formula; space group; method; spontaneous electric polarisation (Ps) [μC/cm²]; upper limit of the energy barrier to polarisation reversal [meV per atom]; polar well depth ΔE per atom (upper bound) [meV per atom]; upper limit on the intrinsic ferroelectric switching field Esw [MV/cm]; excess energy of the non-polar reference phase over the polar crystal [meV per atom]
BaGaH₅; P2₁; DFT-r2SCAN; 30.4; 76.2; 76.2; 53.9; 76.2
Li₄Ta₃NbO₁₂; R3; DFT-r2SCAN; 66.6; 17.5; 17.5; 9.3; 17.5